Cd3ZnTe4 (space group I-42m) was studied in NEVPT2, where its energy of Co²⁺'s ⁴T1(F) band equals 0.646 eV and its energy of Co²⁺'s ⁴T1(P) band equals 2.22 eV.